r2SCAN+U with independent particles and r2SCAN+U's gap, at long wavelengths gives perovskite MnTiO3 a long-wave birefringence by independent particles of 0.051 and a long-wave refractive index by independent particles of 2.51. Experiment gives MnTiO3 (pyrophanite) a refractive index of 2.48 (at 589 nm, anisotropic crystal). Experiment gives MnTiO3 (pyrophanite, R-3) a size of the birefringence of 0.27 (at 589 nm).